First-principles data

Compound; Symmetry; Method; Cell volume V [Å³]; Number of atoms in the cell
Ga4BiSb3; I4mm; HSE06+D3(BJ); 377.2; 16